Crystal, Symmetry, Theory, Remark, Total magnetization [μB per formula unit]
tetragonal BCuTe₂, I4̄2d, hybrid DFT (HSE06), -, 0.00
rhombohedral NaCrTe₂ (sodium chromium telluride), R3̄m, DFT (LDA), other calculations of this phase find no net moment, 3.0
Hf3ZnN, Cmcm, r2SCAN+rVV10, -, 0.00
Fe10O11, P-1, r2SCAN+U, -, 0.00
monoclinic Co₂NbS₃ (cobalt niobium sulfide), P2₁/m, r2SCAN+rVV10, -, 0.00
ScAg4, I4/m, DFT (r2SCAN), -, 0.00
tetragonal Zr₂Sb (zirconium antimonide), I4/mmm, DFT (r2SCAN), -, 0.00
monoclinic MnSnN₂ (manganese tin nitride), C2/m, DFT (r2SCAN), -, 0.00